Formula	Space group	System	Theory	Polar optical phonon scattering rate of electrons in the pure crystal at 600 K [per ps]	Seebeck coefficient calculated with AMSET at 600 K and an electron concentration of 10¹⁹ cm⁻³ [μV K⁻¹]
InKSb4	#62	temperature: 600, bands: hse06, carriers: electrons, doping: 19	AMSET without the carriers' screening of phonons (r2SCAN's bands fitted to HSE06's, with spin-orbit coupling)	43.3	-244